Calculations on CsZnPS4 in I-4 with r²SCAN+rVV10 yield a net magnetic moment μ of 0.0 Bohr magnetons per atom. With r²SCAN+D3, we obtain for BaLaO2Br in Cmcm a formation energy from the elements of -3.2 eV/atom. With HSE, we obtain for K2PtSe2 in Immm a theoretical electronic band gap of 2.0 eV. Calculations on GdRu3C in Pm-3m with r²SCAN yield a highest magnetic moment on any atom of 7.02 μB, a spontaneous magnetization of 1.14 T, an absolute value of the spin polarization at EF of 6 % and an energy of the lowest non-ferromagnetic order relative to the ferromagnetic state of 1 meV per magnetic atom. Calculations on a neutral C monovacancy (V_C) in Ge2SiC in P3m1 (36-atom supercell) with optB88-vdW yield a near-Fermi-level density of states (DOS, window half-width ≈ 0.4 eV) of 0.159 states/eV per atom. With PBEsol+DMFT at 600 K, we obtain for CoF3 in I4/mcm (double counting: following, kelvin: 600) a minimum of the magnetic-ion character at the VBM and at the CBM (DMFT, 0 if gapless or if the gap is set by a wide band) of 94 %. Calculations on NaFeGe in P4/nmm with r²SCAN yield a highest magnetic moment on any atom of 2.84 μB, a spontaneous magnetization of 0.00 T, an absolute value of the spin polarization at EF of 0.0 % and an energy of the lowest non-ferromagnetic order relative to the ferromagnetic state of -166 meV per magnetic atom. With r²SCAN, we obtain for Mo2SbP in P-6m2 a θD^el of 453.6 K. Calculations on Li4SiO4 in P-43n with HSE yield a theoretical electronic band gap of 7.6 eV. Calculations on Cs2KCa2F7 in I4/mmm with HSE06, of the electrons alone, at long wavelengths yield a n_max − n_min of 0.001 and a refractive index n of 1.438. Calculations on ordered K1.5Na0.5WTcO6 in I-42d with r²SCAN+rVV10 yield a highest magnetic moment on any atom of 1.39 μB, a spontaneous magnetization of 0.00 T and an energy of the lowest non-ferromagnetic order relative to the ferromagnetic state of -230 meV per magnetic atom. Calculations on CsNdO2 in P63/mmc with strained cells' stresses (PBEsol) yield a longitudinal modulus CL as entered in AMSET of 126 GPa.